Computed values

r²SCAN gives SrCu3O4 [Cmmm] a ratio of bulk to shear moduli (K/G) of 2.13, a longitudinal acoustic velocity of 5.47 km s⁻¹, a speed of sound (transverse waves) of 2.94 km s⁻¹, an average elastic wave velocity vm of 3.28 km s⁻¹, a Debye temperature of 413 K and a minimum lattice thermal conductivity of 1.1 W m-1 K-1. r²SCAN+rVV10 with HSE06 band edges predicts that GaP(111)A on a BiI3(0001) substrate, lattice match 2 has a valence band offset Ev(film) − Ev(substrate) of 0.348 eV and a conduction band offset Ec(film) − Ec(substrate) of 0.559 eV. HSE gives the N_O defect in glassy O60Sn20Zn20 (remark: this method failed its lab check; a learned potential made the glass) a standard deviation of the (+1/0) charge transition level above the VBM across sites of 0.52 eV, a standard deviation of the (0/-1) charge transition level above the VBM across sites of 0.19 eV and a standard deviation of the (+1/-1) charge transition level above the VBM across sites of 0.28 eV. r²SCAN gives NiPd2IrSi4 [Pm, monoclinic] a ΔEf of -0.55 eV per atom.